Simulation summary

WC gives CdIn5 (No. 123) (remark: doubtful: it includes the strain energy of another functional's geometry) a ΔHf of 0.01 eV atom⁻¹. r²SCAN gives Mg5In (No. 38) a ΔHf of -0.05 eV atom⁻¹. PBEsol predicts that Lu3ScNi2Ga2 (No. 107) has a ΔHf of -0.53 eV atom⁻¹. HSE06 predicts that La2NiS4 (No. 69) has a ΔHf of -1.91 eV atom⁻¹.